At the r²SCAN+U level, CoSb2O6 (P42/mnm, no. 136) shows a 298 K rms displacement ⟨u_c²⟩^(1/2) of cobalt atoms of 0.054 Å, an rms vibrational amplitude of cobalt in a direction perpendicular to c at 298 K of 0.068 Å, a 298 K rms displacement ⟨u_c²⟩^(1/2) of antimony atoms of 0.046 Å, an rms vibrational amplitude of antimony in a direction perpendicular to c at 298 K of 0.053 Å, a 298 K rms displacement ⟨u_c²⟩^(1/2) of oxygen atoms of 0.063 Å and an rms vibrational amplitude of oxygen in a direction perpendicular to c at 298 K of 0.078 Å.

At the r²SCAN+U level, high-pressure (VO)2P2O7 shows a root-mean-square displacement of oxygen atoms along a at 298 K of 0.088 Å, an rms vibrational amplitude of O in the b direction at 298 K of 0.087 Å and a 298 K rms displacement ⟨u_c²⟩^(1/2) of oxygen atoms of 0.089 Å.

According to r²SCAN, kyawthuite (BiSbO4) (C2/c) has a root-mean-square displacement of bismuth atoms along a at 298 K of 0.079 Å, an rms vibrational amplitude of Bi in the b direction at 298 K of 0.079 Å, a 298 K rms displacement ⟨u_c²⟩^(1/2) of bismuth atoms of 0.077 Å, a root-mean-square displacement of antimony atoms along a at 298 K of 0.059 Å, an rms vibrational amplitude of Sb in the b direction at 298 K of 0.062 Å and a 298 K rms displacement ⟨u_c²⟩^(1/2) of antimony atoms of 0.051 Å.

At the r²SCAN level, Cs2CO3 (P21/c, no. 14) shows a root-mean-square displacement of cesium atoms along a at 298 K of 0.169 Å, an rms vibrational amplitude of Cs in the b direction at 298 K of 0.163 Å, a 298 K rms displacement ⟨u_c²⟩^(1/2) of cesium atoms of 0.177 Å, a root-mean-square displacement of carbon atoms along a at 298 K of 0.148 Å, an rms vibrational amplitude of C in the b direction at 298 K of 0.139 Å and a 298 K rms displacement ⟨u_c²⟩^(1/2) of carbon atoms of 0.168 Å.

According to r²SCAN, SrAgP (P63/mmc, no. 194) has a 298 K rms displacement ⟨u_c²⟩^(1/2) of strontium atoms of 0.096 Å, an rms vibrational amplitude of strontium in a direction perpendicular to c at 298 K of 0.100 Å, a 298 K rms displacement ⟨u_c²⟩^(1/2) of silver atoms of 0.115 Å, an rms vibrational amplitude of silver in a direction perpendicular to c at 298 K of 0.098 Å, a 298 K rms displacement ⟨u_c²⟩^(1/2) of phosphorus atoms of 0.122 Å and an rms vibrational amplitude of phosphorus in a direction perpendicular to c at 298 K of 0.083 Å.

According to r²SCAN+U, MnCrO3 (P-1, no. 2) has a root-mean-square displacement of manganese atoms along a at 298 K of 0.058 Å, an rms vibrational amplitude of Mn in the b direction at 298 K of 0.058 Å, a 298 K rms displacement ⟨u_c²⟩^(1/2) of manganese atoms of 0.055 Å, a root-mean-square displacement of chromium atoms along a at 298 K of 0.054 Å, an rms vibrational amplitude of Cr in the b direction at 298 K of 0.055 Å and a 298 K rms displacement ⟨u_c²⟩^(1/2) of chromium atoms of 0.055 Å.

According to r²SCAN, Rb2USi4O12 (P-1, no. 2) has a root-mean-square displacement of rubidium atoms along a at 298 K of 0.136 Å, an rms vibrational amplitude of Rb in the b direction at 298 K of 0.235 Å, a 298 K rms displacement ⟨u_c²⟩^(1/2) of rubidium atoms of 0.146 Å, a root-mean-square displacement of uranium atoms along a at 298 K of 0.089 Å, an rms vibrational amplitude of U in the b direction at 298 K of 0.109 Å and a 298 K rms displacement ⟨u_c²⟩^(1/2) of uranium atoms of 0.079 Å.

According to r²SCAN, Pb2Ti4O9F2 (C2/m, no. 12) has a root-mean-square displacement of lead atoms along a at 298 K of 0.103 Å, an rms vibrational amplitude of Pb in the b direction at 298 K of 0.112 Å, a 298 K rms displacement ⟨u_c²⟩^(1/2) of lead atoms of 0.109 Å, a root-mean-square displacement of titanium atoms along a at 298 K of 0.070 Å, an rms vibrational amplitude of Ti in the b direction at 298 K of 0.066 Å and a 298 K rms displacement ⟨u_c²⟩^(1/2) of titanium atoms of 0.073 Å.

At the r²SCAN level, Li8NbO6 (P-1, no. 2) shows a root-mean-square displacement of oxygen atoms along a at 298 K of 0.080 Å, an rms vibrational amplitude of O in the b direction at 298 K of 0.081 Å and a 298 K rms displacement ⟨u_c²⟩^(1/2) of oxygen atoms of 0.080 Å.

At the r²SCAN level, LiSr2SiO4F (P21/m) shows a root-mean-square displacement of fluorine atoms along a at 298 K of 0.095 Å, an rms vibrational amplitude of F in the b direction at 298 K of 0.099 Å and a 298 K rms displacement ⟨u_c²⟩^(1/2) of fluorine atoms of 0.131 Å.

At the r²SCAN+U level, YMnGeO5 (P-1) shows a root-mean-square displacement of germanium atoms along a at 298 K of 0.067 Å, an rms vibrational amplitude of Ge in the b direction at 298 K of 0.061 Å, a 298 K rms displacement ⟨u_c²⟩^(1/2) of germanium atoms of 0.061 Å, a root-mean-square displacement of oxygen atoms along a at 298 K of 0.085 Å, an rms vibrational amplitude of O in the b direction at 298 K of 0.085 Å and a 298 K rms displacement ⟨u_c²⟩^(1/2) of oxygen atoms of 0.084 Å.

At the r²SCAN level, Ti6Si2B (P-62m) shows a 298 K rms displacement ⟨u_c²⟩^(1/2) of titanium atoms of 0.063 Å, an rms vibrational amplitude of titanium in a direction perpendicular to c at 298 K of 0.060 Å, a 298 K rms displacement ⟨u_c²⟩^(1/2) of silicon atoms of 0.073 Å, an rms vibrational amplitude of silicon in a direction perpendicular to c at 298 K of 0.062 Å, a 298 K rms displacement ⟨u_c²⟩^(1/2) of boron atoms of 0.064 Å and an rms vibrational amplitude of boron in a direction perpendicular to c at 298 K of 0.081 Å.

At the r²SCAN level, Rb2Pt(CN)4 (Imma, no. 74) shows a root-mean-square displacement of carbon atoms along a at 298 K of 0.193 Å, an rms vibrational amplitude of C in the b direction at 298 K of 0.151 Å, a 298 K rms displacement ⟨u_c²⟩^(1/2) of carbon atoms of 0.158 Å, a root-mean-square displacement of nitrogen atoms along a at 298 K of 0.225 Å, an rms vibrational amplitude of N in the b direction at 298 K of 0.184 Å and a 298 K rms displacement ⟨u_c²⟩^(1/2) of nitrogen atoms of 0.194 Å.

At the r²SCAN level, RbCuC2 (P42/mmc, no. 131) shows a 298 K rms displacement ⟨u_c²⟩^(1/2) of rubidium atoms of 0.176 Å, an rms vibrational amplitude of rubidium in a direction perpendicular to c at 298 K of 0.204 Å, a 298 K rms displacement ⟨u_c²⟩^(1/2) of copper atoms of 0.230 Å, an rms vibrational amplitude of copper in a direction perpendicular to c at 298 K of 0.152 Å, a 298 K rms displacement ⟨u_c²⟩^(1/2) of carbon atoms of 0.212 Å and an rms vibrational amplitude of carbon in a direction perpendicular to c at 298 K of 0.152 Å.

At the r²SCAN+U+rVV10 level, C2H6NiO6 (P21/c, no. 14) shows a root-mean-square displacement of carbon atoms along a at 298 K of 0.121 Å, an rms vibrational amplitude of C in the b direction at 298 K of 0.125 Å, a 298 K rms displacement ⟨u_c²⟩^(1/2) of carbon atoms of 0.133 Å, a root-mean-square displacement of oxygen atoms along a at 298 K of 0.122 Å, an rms vibrational amplitude of O in the b direction at 298 K of 0.144 Å and a 298 K rms displacement ⟨u_c²⟩^(1/2) of oxygen atoms of 0.132 Å.

At the r²SCAN+U level, MnSO3 (R-3) shows a 298 K rms displacement ⟨u_c²⟩^(1/2) of manganese atoms of 0.093 Å, an rms vibrational amplitude of manganese in a direction perpendicular to c at 298 K of 0.098 Å, a 298 K rms displacement ⟨u_c²⟩^(1/2) of sulfur atoms of 0.089 Å, an rms vibrational amplitude of sulfur in a direction perpendicular to c at 298 K of 0.086 Å, a 298 K rms displacement ⟨u_c²⟩^(1/2) of oxygen atoms of 0.106 Å and an rms vibrational amplitude of oxygen in a direction perpendicular to c at 298 K of 0.107 Å.